First-principles data

crystal	symmetry	functional	result
erbium silicide ErSi	Cmcm	DFT (r2SCAN)	ħω_p 4.0 eV; RMS Fermi speed 0.54 ×10⁶ m/s; total density of states at E$_{F}$ (spin up + spin down) 0.44 per eV per atom; electron–phonon mass-enhancement parameter λ 0.27; transport EPC parameter 0.32; λ$_{tr}$-weighted median phonon energy 15 meV
zirconium cobalt arsenide Zr$_{6}$CoAs$_{2}$	P$\bar{6}$2m	DFT (r2SCAN)	ħω_p 3.3 eV; RMS Fermi speed 0.33 ×10⁶ m/s; logarithmic average phonon frequency ω$_{log}$ 16 meV; ħω̄_2 18 meV; λ⟨(ħω)²⟩ 170 meV²; phonon energy at 50% of the integrated e-ph coupling strength λ 16 meV
fluorite-type PtIn$_{2}$	-	DFT (r2SCAN)	ħω_p 8.0 eV; RMS Fermi speed 1.20 ×10⁶ m/s; logarithmic average phonon frequency ω$_{log}$ 10 meV; ħω̄_2 13 meV; λ⟨(ħω)²⟩ 55 meV²; phonon energy at 50% of the integrated e-ph coupling strength λ 12 meV
lutetium indium oxide Lu$_{5}$In$_{3}$O	I4/mcm	DFT (r2SCAN)	ħω_p 1.6 eV; RMS Fermi speed 0.38 ×10⁶ m/s; total density of states at E$_{F}$ (spin up + spin down) 0.17 per eV per atom; electron–phonon mass-enhancement parameter λ 0.11; transport EPC parameter 0.12; λ$_{tr}$-weighted median phonon energy 12 meV